When orthorhombic Sc6Fe2Ag (Immm) is calculated with r²SCAN, the total magnetic moment is 0.67 μB per formula unit. We ran HSE on hexagonal ScNb3O6 (P63/mcm) and found that its total spin moment is 0.00 μB per formula unit. When tetragonal ScRh18Zn10B8 (P4/mbm) is calculated with r²SCAN, the magnetic moment is 0.00 μB/formula unit. We ran r²SCAN on hexagonal Ti2AlO (P63/mmc) and found that its magnetic moment is 0.00 μB per formula unit. When tetragonal La3V2N7 (I4/mmm) is calculated with GGA-PBE, the magnetic moment per formula unit is 0.00 μB. We ran r²SCAN on Mg2Co5GeB2 (P4/mbm) (remark: the magnetic order is undecided) and found that its net moment per formula unit is 0.00 μB. We ran r²SCAN on EuF2 (P63mc) and found that its magnetic moment is 7.00 μB per formula unit. We ran r²SCAN on tetragonal CrSeBr (P42/mmc) (remark: the magnetic order is undecided) and found that its net magnetisation is 3.0 μB per formula unit. We ran r2SCAN+rVV10 on orthorhombic Ba2ZnGeSb (Pbcm) and found that its net moment is 0.00 μB/formula unit. We ran vdW-DF3-opt2 on galaxite (MnAl2O4) (remark: in its own antiferromagnetic order) and found that its net magnetisation is 0.00 μB per formula unit. When hexagonal RuAg (P-6m2) is calculated with GGA-PBEsol (remark: doubtful), the total magnetic moment per formula unit is 0.41 μB. We ran PBE+D3(BJ) on hexagonal SbVBi2I2 (P-6m2) (remark: another spin order may be lower) and found that its total magnetic moment is 2.44 μB per formula unit. When triclinic LiCo2CrO4 (P-1) is calculated with r2SCAN+U, the magnetic moment is 9.00 μB/formula unit. When monoclinic Mo2VSe6 (Cm) is calculated with r2SCAN+rVV10 (remark: another spin order may be lower), the magnetic moment is 0.83 μB/formula unit. We ran r²SCAN on rhombohedral InHfS2 (R-3m) and found that its net moment is 0.00 μB/formula unit. We ran r²SCAN on Ho2O3 (Ia-3) (remark: 4f moments left out) and found that its magnetic moment is 0.00 μB per formula unit. When Cu2Co3Mn3O16 (Cm) is calculated with r2SCAN+U, the net magnetic moment is 6.0 μB per formula unit. When orthorhombic BaCo2Ge2O7 (Cmcm) is calculated with PBE+U, the total magnetic moment per formula unit is 0.00 μB. When Ir3Fe (P63/mmc) is calculated with r²SCAN (remark: not the ground state), the total magnetic moment is 3.22 μB/formula unit. When tetragonal Hf3Mn3Ru4Ir2 (P4/mmm) is calculated with r2SCAN-L (remark: another spin order may be lower), the total magnetic moment is 11.59 μB per formula unit. We ran HSE on orthorhombic Mg2VO3 (Immm) and found that its total magnetic moment is 0.00 μB/formula unit. We ran r2SCAN+U on RbVCl2F (P4/mmm) and found that its magnetic moment is 0.00 μB/formula unit. When tetragonal K2MnSbCl (P4/nmm) is calculated with r2SCAN+rVV10, the total spin moment is 0.00 μB per formula unit. When tetragonal MgMnSe2 (P-4m2) is calculated with r2SCANh, the magnetic moment is 0.00 μB/formula unit. We ran r2SCAN+SOC on rutile MoO2 (P42/mnm) and found that its net magnetic moment is 2.00 μB/formula unit. When orthorhombic Ba3V4Ag3 (Cmmm) is calculated with r²SCAN, the magnetic moment is 0.00 μB per formula unit. When cubic Tl2NiInF6 (Fm-3m) is calculated with r2SCAN+U, the magnetic moment is 1.0 μB per formula unit. We ran r²SCAN on tetragonal VRuAu2 (P4/mmm) (remark: doubtful; another spin order may be lower) and found that its magnetic moment per formula unit is 1.09 μB. When CuAsTe2 (Cm) is calculated with HSE, the magnetic moment is 0.00 μB/formula unit. We ran GGA-PBEsol on cubic MnZn (Pm-3m) (remark: other calculations of this phase find no net moment) and found that its net magnetic moment is 2.77 μB per formula unit. When tetragonal Zn2SnS4 (I-42m) is calculated with r2SCAN+rVV10, the total magnetic moment is 0.00 μB/formula unit. When triclinic Ca2MnN3 (P-1) is calculated with r²SCAN (remark: other calculations of this phase find no net moment), the magnetic moment per formula unit is 1.00 μB.